Compound; Space group; Method; Remark; Result; observed
Hf4AuAlC2; P-6m2; DFT-r2SCAN; -; mass per unit volume 12.1 g/cm³; -
Ag3AsSe3; R3c; DFT-r2SCAN; -; mass per unit volume 6.29 g/cm³; -
PaTiN3; Pnma; DFT-r2SCAN; -; "mass per unit volume 9.04 g/cm³; signed distance to the hull of all other phases (positive above) 41 meV per atom; crystal binding energy relative to isolated atoms 6.87 eV atom⁻¹"; -
CaMg2P2; P-3m1; DFT-r2SCAN; -; "mass per unit volume 2.32 g/cm³; signed distance to the hull of all other phases (positive above) -109 meV per atom; crystal binding energy relative to isolated atoms 3.60 eV atom⁻¹"; -
tantalum trisulfide; P21/m; r2SCAN+rVV10; -; "mass per unit volume 6.37 g/cm³; signed distance to the hull of all other phases (positive above) 46 meV per atom; crystal binding energy relative to isolated atoms 5.31 eV atom⁻¹; DOS at the Fermi level 0.23 per eV per atom"; TaS3 (phase not stated): density 5.959 g/cm³ (x-ray)
Nb8W; I4/mmm; DFT-r2SCAN; -; "mass per unit volume 9.63 g/cm³; signed distance to the hull of all other phases (positive above) 6 meV per atom; crystal binding energy relative to isolated atoms 6.61 eV atom⁻¹; DOS at the Fermi level 1.23 per eV per atom"; -
Ni3In6Te; Fmm2; DFT-r2SCAN; -; "mass per unit volume 8.32 g/cm³; signed distance to the hull of all other phases (positive above) 131 meV per atom; crystal binding energy relative to isolated atoms 3.20 eV atom⁻¹; DOS at the Fermi level 0.36 per eV per atom"; -
Ba3Ca2CuV3O13; P63/m; DFT-r2SCAN; -; "mass per unit volume 4.40 g/cm³; signed distance to the hull of all other phases (positive above) 57 meV per atom; crystal binding energy relative to isolated atoms 5.85 eV atom⁻¹"; -
vanadyl arsenate; P4/n; r2SCAN+U; -; mass per unit volume 3.97 g/cm³; -
La3TiO; Pm-3m; r2SCAN+rVV10; -; "mass per unit volume 6.19 g/cm³; signed distance to the hull of all other phases (positive above) 132 meV per atom; crystal binding energy relative to isolated atoms 5.21 eV atom⁻¹; DOS at the Fermi level 0.71 per eV per atom"; -
As4Se3; Pnma; r2SCAN+rVV10; -; "mass per unit volume 4.49 g/cm³; signed distance to the hull of all other phases (positive above) 20 meV per atom; crystal binding energy relative to isolated atoms 2.98 eV atom⁻¹"; -
SrCa3Pb2Sn2Po6Te2; Fmmm; r2SCAN+rVV10; -; "mass per unit volume 7.04 g/cm³; signed distance to the hull of all other phases (positive above) 30 meV per atom; crystal binding energy relative to isolated atoms 3.58 eV atom⁻¹"; -
Ca26MnO27; Fm-3m; r2SCAN0; -; "mass per unit volume 3.47 g/cm³; signed distance to the hull of all other phases (positive above) 4 meV per atom"; -
InGa(BO3)2; R-3; DFT-r2SCAN; -; "mass per unit volume 5.29 g/cm³; signed distance to the hull of all other phases (positive above) -2 meV per atom; crystal binding energy relative to isolated atoms 5.78 eV atom⁻¹"; -
iron-boron glass (87 at.% Fe and 13 at.% B); -; DFT-r2SCAN; a learned potential made the glass; "mass density ρm 7.465 g/cm³; mean coordination number 12.358; mean bond length 2.515 Å; formation energy per atom (E_form) 0.067 eV atom⁻¹"; -
YCu3O3; Pnna; DFT-r2SCAN; -; "mass per unit volume 5.78 g/cm³; signed distance to the hull of all other phases (positive above) 36 meV per atom; crystal binding energy relative to isolated atoms 5.15 eV atom⁻¹"; -